First-principles data

## Cr5Te2Se6 in C2/m
DFT (r2SCAN) results
saturation magnetization: 0.58 T
spin polarization at the Fermi level: 76 %

## triclinic C₃₀H₁₆Cl₂CuN₄O₄ in P-1
r2SCAN+rVV10 results
saturation magnetization: 0.020 T